DFT results

Calculations on Ti5SiSb2 (space group I4/mcm) with r²SCAN yield a unit-cell volume of 552.6 Å³ and a number of atoms in the cell of 32.
With PET-OMat-S+D3(BJ) (machine-learned potential), we obtain for CsRbPb2Br6 (space group Pmn2_1) a unit-cell volume (20 atoms) of 729.0 Å³.
Calculations on HfSe2 (space group P4_2/nmc) with CHGNet 0.3.0+D3(BJ) (machine-learned potential) yield a unit-cell volume (Z = 2) of 135.6 Å³.
Calculations on Li2AgAsSeS3 (space group Cm) with r²SCAN yield a unit-cell volume of 344.7 Å³ and a number of atoms in the cell of 16.